Computed values

| Compound | Symmetry | Functional | CIELAB lightness L* | a* value | CIELAB b* | C* |
|---|---|---|---|---|---|---|
| YRh2In5 | Immm, no. 71 | r²SCAN | 80 | 0.00 | 4 | 4 |
| LaRh6Ge4 | P-6m2 | r²SCAN | 77 | 2 | 1 | 3 |
| Ba3Zn8Ga3 | C2/m, no. 12 | r²SCAN | 81 | -1 | -2 | 2 |
| Nb3WMo4 | P4/mmm, no. 123 | r²SCAN | 79 | 3 | -3 | 4 |
| monoclinic TaTe2 | C2/m, no. 12 | r2SCAN+rVV10 | 69 | 1 | 4 | 4 |
| Ru2Ir | C2/m, no. 12 | r²SCAN | 86 | -2 | -3 | 4 |
| ThPtAs | P3m1, no. 156 | r²SCAN | 72 | 2 | 2 | 3 |
| Y8C3OS4 | R-3m | r²SCAN | 59 | -3 | 1 | 3 |
| LaIrC2 | Amm2 | r²SCAN | 72 | 2 | 5 | 5 |
| Y6SnS5 | C2/m, no. 12 | r²SCAN | 62 | -2 | -3 | 3 |
| La6Sn3O2 | I4/mmm, no. 139 | r²SCAN | 69 | 4 | -3 | 5 |
| Mg3TiTa3N8 | R-3m, no. 166 | r²SCAN | 60 | -4 | -9 | 10 |